With r2SCAN+U+rVV10, we obtain for triclinic FeSb2O(CO2)F11 in P1 a cell volume V of 251.1 Å³ and a number of formula units Z of 1.
Calculations on LiAgGa2S4 in I-4 with HSE06 hybrid DFT yield a cell volume V of 334.2 Å³, a number of atoms in the cell of 16 and a volume per atom of 20.89 Å³.